First-principles data

When V6BC3 in C2/m is calculated with MACE-MPA-0 (machine-learned potential), the unit cell volume (Z = 2) is 199.5 Å³. When TaFeIrAl in F-43m is calculated with r2SCAN, the unit cell volume is 228.2 Å³ and the number of formula units Z is 4. When Ga4P3As in P3m1 is calculated with PET-MAD-S 1.6 (machine-learned potential), the unit cell volume is 166.9 Å³ and the number of formula units Z is 1. When Mn3Ga2C in P4132 is calculated with r2SCAN, the unit cell volume (24 atoms) is 283.7 Å³ and the volume per atom is 11.82 Å³.